Calculations on monoclinic Fe2NpGe2 [C2/m] with r2SCAN yield a shear modulus of 55.2 GPa, a Young's modulus of 140 GPa, a Poisson ratio of 0.27, a density of 9.52 g/cm³, a hydrostatic bulk modulus of 101 GPa and a universal anisotropy index of 0.60.
With r2SCAN, we obtain for orthorhombic PtEr2 [Pnma] a shear modulus of 26.9 GPa, a Young's modulus of 72.6 GPa, a Poisson ratio of 0.35, a density of 12.2 g/cm³, a hydrostatic bulk modulus of 80.0 GPa and a universal anisotropy index of 0.41.
Calculations on scheelite-type potassium metaperiodate with r2SCAN yield a shear modulus of 14.2 GPa, a Young's modulus of 36.1 GPa, a Poisson ratio of 0.27, a density of 3.71 g/cm³, a hydrostatic bulk modulus of 26.0 GPa and a universal anisotropy index of 0.47. Measurements on KIO4 (I41/a) find a density of 3.618 g/cm³ (tetragonal, 288 K).
With r2SCAN, we obtain for orthorhombic Sn5Sc2 [Pmmn] a shear modulus of 39.5 GPa, a Young's modulus of 99.1 GPa, a Poisson ratio of 0.26, a density of 6.71 g/cm³, a hydrostatic bulk modulus of 67.0 GPa and a universal anisotropy index of 0.37.